First-principles data

Within HSE, rutile SnO2 (P42/mnm) is found to have a HSE06 Young's modulus of 260 GPa, a shear modulus calculated with the HSE06 hybrid functional of 101 GPa and a B of 210 GPa. Experimentally, it has a Young's modulus of 236 GPa (298 K), a shear modulus of 101.8 GPa (rutile) and a bulk modulus of 218 GPa (rutile, K' fixed at 7).